Simulation summary

Crystal  Symmetry  Theory  Result
hexagonal Sm3NiGaS7  P6_3, #173  r2SCAN meta-GGA  mean atomic volume 21.2 Å³ per atom
hexagonal Lu3Ni7B2  P6_3/mmc, #194  r2SCAN meta-GGA  L* 80; CIE 1976 a* coordinate 2; CIE 1976 b* coordinate 5; chroma C* 5